rVV10 predicts that monoclinic Hf2ZrS2Se2Te2 [C2/m] has a unit cell volume (18 atoms) of 492.2 Å³.